DFT results

At the r2SCAN+rVV10 with HSE06 band edges level, Cu vacancy in CuInTe2 [I-42d] (in the growth that favours it most) shows a formation energy with Fermi level at valence band top (charge 0) of 0.35 eV and a formation energy with Fermi level at valence band top (charge -1) of 0.39 eV.
At the r2SCAN with HSE06 band edges level, a carbon-for-oxygen substitution ($\mathrm{C_{O}}$) in Sr$_2$GeO$_4$ [Fddd] (in the growth regime where the defect forms most readily) (remark: further charges may be stable) shows a formation energy with Fermi level at valence band top (charge +4) of -3.86 eV, a formation energy with Fermi level at valence band top (charge +3) of -2.60 eV, a formation energy with Fermi level at valence band top (charge +1) of 1.63 eV, a formation energy with Fermi level at valence band top (charge 0) of 4.62 eV and a formation energy with Fermi level at valence band top (charge -1) of 8.32 eV.
According to r2SCAN+rVV10 with HSE06 band edges, an aluminum-for-zinc substitution ($\mathrm{Al_{Zn}}$) in MgZnSe$_2$ [Pmn2$_1$] (in the growth regime where the defect forms most readily) has a formation energy with Fermi level at valence band top (charge +1) of -1.82 eV, a formation energy with Fermi level at valence band top (charge 0) of 1.15 eV and a formation energy with Fermi level at valence band top (charge -1) of 4.45 eV.
At the r2SCAN+rVV10 with HSE06 band edges level, substitutional erbium on the tin site in berndtite (SnS2) [P-3m1] (optimal growth conditions for forming the defect) shows a formation energy with Fermi level at valence band top (charge +1) of 1.86 eV, a formation energy with Fermi level at valence band top (charge 0) of 1.88 eV and a formation energy with Fermi level at valence band top (charge -1) of 2.43 eV.
At the r2SCAN with HSE06 band edges level, an interstitial lithium atom ($\mathrm{Li_{i}}$) in Ba$_2$Ge [Pnma] (in the growth regime where the defect forms most readily) shows a formation energy with Fermi level at valence band top (charge +1) of 0.33 eV and a formation energy with Fermi level at valence band top (charge 0) of 0.64 eV.
At the r2SCAN with HSE06 band edges level, an oxygen vacancy ($\mathrm{V_{O}}$) in weberite Ca$_2$Sb$_2$O$_7$ (lattice site 8h, frac. coords 0 0.09 0.27, in the growth limit where the defect forms most readily) (remark: further charges may be stable) shows a formation energy with Fermi level at valence band top (charge +2) of -3.36 eV, a formation energy with Fermi level at valence band top (charge +1) of -0.92 eV and a formation energy with Fermi level at valence band top (charge 0) of 1.44 eV.
At the r2SCAN+rVV10 with HSE06 band edges level, a tellurium-for-antimony substitution ($\mathrm{Te_{Sb}}$) in RbSb$_2$ [C2/m] (Wyckoff 4i, x = 0.43, y = 0, z = 0.18, growth conditions giving the defect its lowest formation energy) shows a formation energy with Fermi level at valence band top (charge +1) of 0.82 eV, a formation energy with Fermi level at valence band top (charge 0) of 1.10 eV and a formation energy with Fermi level at valence band top (charge -1) of 1.56 eV.
According to r2SCAN with HSE06 band edges, a selenium-for-bromine substitution ($\mathrm{Se_{Br}}$) in Cu$_3$P$_4$S$_3$Br$_3$ [Pnma] (position 8d, fractional coordinates 0.2, 0.05, 0.84, host decomposition products as chemical reservoirs) (remark: further charges may be stable) has a formation energy with Fermi level at valence band top (charge 0) of 0.85 eV and a formation energy with Fermi level at valence band top (charge -1) of 2.16 eV.
According to r2SCAN with HSE06 band edges, an aluminum-for-germanium substitution ($\mathrm{Al_{Ge}}$) in Cu$_2$HgGeSeS$_3$ [Cm] (in the growth regime where the defect forms most readily) has a formation energy with Fermi level at valence band top (charge 0) of 1.06 eV and a formation energy with Fermi level at valence band top (charge -1) of 1.10 eV.
At the r2SCAN+rVV10 with HSE06 band edges level, a tellurium antisite on the selenium site ($\mathrm{Te_{Se}}$) in Ag$_2$Al$_2$TeSe$_3$ [C2] (Wyckoff position 4c at (0.25, 0.27, 0.71), growth conditions giving the defect its lowest formation energy) shows a formation energy with Fermi level at valence band top (charge +2) of 0.67 eV, a formation energy with Fermi level at valence band top (charge +1) of 0.18 eV and a formation energy with Fermi level at valence band top (charge 0) of 0.01 eV.
At the r2SCAN with HSE06 band edges level, the N_O defect in CoLa3O6S3W [#176] (in the growth that favours it most) (remark: further charges may be stable) shows a formation energy with Fermi level at valence band top (charge +1) of 2.84 eV, a formation energy with Fermi level at valence band top (charge 0) of 2.09 eV and a formation energy with Fermi level at valence band top (charge -1) of 2.59 eV.
According to r2SCAN with HSE06 band edges, a silicon-for-gallium substitution ($\mathrm{Si_{Ga}}$) in luzonite Ga$_3$AlAs$_4$ (in the growth regime where the defect forms most readily) has a formation energy with Fermi level at valence band top (charge +1) of -0.43 eV, a formation energy with Fermi level at valence band top (charge 0) of 1.23 eV and a formation energy with Fermi level at valence band top (charge -1) of 3.35 eV.
At the r2SCAN+rVV10 with HSE06 band edges level, an interstitial hydrogen atom ($\mathrm{H_{i}}$) in GaPoBr [P2$_1$/c] (in the growth regime where the defect forms most readily) shows a formation energy with Fermi level at valence band top (charge +1) of 0.72 eV, a formation energy with Fermi level at valence band top (charge 0) of 2.16 eV and a formation energy with Fermi level at valence band top (charge -1) of 2.97 eV.
According to r2SCAN with HSE06 band edges, a sodium-for-lithium substitution ($\mathrm{Na_{Li}}$) in α-Li$_2$O (in the growth regime where the defect forms most readily) has a formation energy with Fermi level at valence band top (charge +1) of 0.13 eV and a formation energy with Fermi level at valence band top (charge 0) of 0.86 eV.
According to r2SCAN with HSE06 band edges, a tin vacancy ($\mathrm{V_{Sn}}$) in BeSnAsP [I2$_1$2$_1$2$_1$] (in the growth regime where the defect forms most readily) has a formation energy with Fermi level at valence band top (charge -4) of 8.02 eV.
According to r2SCAN with HSE06 band edges, a beryllium-for-boron substitution ($\mathrm{Be_{B}}$) in cristobalite-like BPO$_4$ (in the growth regime where the defect forms most readily) (remark: further charges may be stable) has a formation energy with Fermi level at valence band top (charge 0) of 1.51 eV and a formation energy with Fermi level at valence band top (charge -1) of 4.01 eV.